{"compound": "tetragonal Ru2RhPt4H", "space_group": "I4/mmm", "method": "r2SCAN", "conventional cell volume (Z = 2) [Å³]": 208.6, "volume per atom [Å³]": 13.04}
{"compound": "trigonal MgCoO2", "space_group": "P3m1", "method": "PBE", "remark": "not the ground state", "conventional cell volume (Z = 2) [Å³]": 96.12, "volume per atom [Å³]": 12.01}
{"compound": "KNaH2", "space_group": "I41/amd", "method": "r2SCAN+rVV10", "conventional cell volume [Å³]": 288.0, "number of atoms in the cell": 16}
{"compound": "monoclinic PdRuF7", "space_group": "P21", "method": "r2SCAN+rVV10", "conventional cell volume [Å³]": 246.6, "number of formula units Z": 2}
{"compound": "Fe3Ni12Cu", "space_group": "P4/mmm", "method": "r2SCAN", "conventional cell volume [Å³]": 173.0, "number of atoms in the cell": 16}
{"compound": "monoclinic Ag2CdSnTeS2Se", "space_group": "Cm", "method": "PBEsol", "conventional cell volume [Å³]": 425.0, "number of formula units Z": 2}
{"compound": "monoclinic BaSn2O3", "space_group": "C2/c", "method": "AM05", "conventional cell volume [Å³]": 502.1, "number of atoms in the cell": 24}
{"compound": "rhombohedral Hg4Be3Se2Te5", "space_group": "R3m", "method": "PET-OMat-S (machine-learned potential)", "conventional cell volume (hexagonal axes) [Å³]": 1211, "number of formula units Z": 3, "volume per atom [Å³]": 28.84}
{"compound": "hexagonal Au3Si", "space_group": "P63/mmc", "method": "HSE06", "conventional cell volume [Å³]": 136.9, "number of atoms in the cell": 8, "volume per atom [Å³]": 17.11}
{"compound": "monoclinic TlNiInI6", "space_group": "C2/c", "method": "r2SCAN+U", "conventional cell volume [Å³]": 1575, "number of formula units Z": 4}
{"compound": "monoclinic K2Ba2SCl4", "space_group": "Pm", "method": "r2SCAN", "conventional cell volume (Z = 8) [Å³]": 2308, "volume per atom [Å³]": 32.06}
{"compound": "orthorhombic Fe3Co3Pd2", "space_group": "Fmmm", "method": "EAM (force field)", "conventional cell volume (32 atoms) [Å³]": 397.1}
{"compound": "orthorhombic Na2SrGeS4", "space_group": "Fmm2", "method": "HSEsol", "conventional cell volume (32 atoms) [Å³]": 705.3}
{"compound": "cubic TaNi7", "space_group": "Fm-3m", "method": "r2SCAN", "remark": "doubtful", "conventional cell volume (32 atoms) [Å³]": 362.9}
{"compound": "triclinic Zn3STe2", "space_group": "P1", "method": "r2SCAN", "conventional cell volume [Å³]": 277.0, "number of formula units Z": 2}
{"compound": "AcSBr", "space_group": "P4/nmm", "method": "r2SCAN", "conventional cell volume (Z = 2) [Å³]": 192.9, "volume per atom [Å³]": 32.15}
{"compound": "monoclinic VSnS2Se2", "space_group": "Pm", "method": "rev-vdW-DF2", "conventional cell volume [Å³]": 131.6, "number of atoms in the cell": 6, "volume per atom [Å³]": 21.94}
{"compound": "trigonal NaLi5", "space_group": "P-3m1", "method": "PBEsol", "conventional cell volume [Å³]": 136.6, "number of atoms in the cell": 6}
{"compound": "tetragonal PtFe4", "space_group": "I4/mmm", "method": "PBEsol", "conventional cell volume [Å³]": 121.3, "number of atoms in the cell": 10, "volume per atom [Å³]": 12.13}
{"compound": "hexagonal Ti4AlN3", "space_group": "P63/mmc", "method": "LDA+U", "conventional cell volume (Z = 2) [Å³]": 176.1}
{"compound": "tetragonal ordered CsCaP0.5As0.5", "space_group": "P4mm", "method": "B1WC", "conventional cell volume (6 atoms) [Å³]": 208.2, "volume per atom [Å³]": 34.69}
{"compound": "orthorhombic ordered In0.8Ga0.2As", "space_group": "Imm2", "method": "r2SCAN+rVV10", "conventional cell volume [Å³]": 538.4, "number of atoms in the cell": 20}
{"compound": "tetragonal LiAg7", "space_group": "P4/mmm", "method": "r2SCAN", "conventional cell volume (Z = 1) [Å³]": 135.4}
{"compound": "tetragonal Sr2ZrTiO6", "space_group": "P4/mmm", "method": "SevenNet-0 (machine-learned potential)", "conventional cell volume [Å³]": 136.1, "number of formula units Z": 1}